{"formula": "intermetallic TaNb6Ga", "sg": "Pm-3, no. 200", "xc": "r2SCAN", "mean Bader basin volume V_Bader of Ta [Å^3]": 19.7, "mean Bader basin volume V_Bader of Nb [Å^3]": 17.3, "mean Bader basin volume V_Bader of Ga [Å^3]": 18.9}
{"formula": "α-Al(111)/monoclinic LuNbO4(22-1) stack, lattice match 3", "xc": "r2SCAN+rVV10", "remark": "this method failed a lab check: work of separation", "W_sep [J/m2]": 0.849}
{"formula": "P4/nmm LaOBr(001) on P42/mnm RuO2(100)", "xc": "r2SCAN+rVV10", "remark": "an idealized interface; this method failed its lab check", "clamped-ion inverse interface capacitance [m²/F]": 12.0, "additional equivalent oxide thickness (EOT) with clamped ions [Å]": 4.1}
{"formula": "IrTa(PO4)3", "sg": "P1, no. 1", "xc": "r2SCAN", "stiffness coefficient c24 [GPa]": 6.1, "stiffness coefficient c25 [GPa]": 1.8, "stiffness coefficient c26 [GPa]": 0.1, "stiffness coefficient c34 [GPa]": 0.9, "stiffness coefficient c35 [GPa]": 0.6, "stiffness coefficient c36 [GPa]": -1.1}
{"formula": "La(SeO4)F", "sg": "C2/m", "xc": "r2SCAN", "stiffness coefficient c46 [GPa]": -0.2}
{"formula": "sodium vanadium chloride (NaVCl4)", "sg": "C2/c, no. 15", "xc": "r2SCAN+U+rVV10 shifted to the HSE06 gap", "RI at 589 nm (43° from the c axis)": 1.77, "refractive index for 589 nm light polarised parallel to the b-axis": 1.91, "refractive index for 589 nm light polarised at an angle of 13° to the a-axis": 1.92}
{"formula": "Na4Pt3TiO8", "sg": "C2/m", "case": "interstitial H, in the growth that favours it most", "xc": "r2SCAN with HSE06 band edges", "remark": "further charges may be stable", "formation energy with the Fermi level at midgap [eV]": 0.84}
{"formula": "BaCl2", "sg": "P42/mnm", "case": "(210) surface", "xc": "r2SCAN+rVV10", "remark": "perhaps lowered by a distortion", "surface energy σ [J/m2]": 0.2}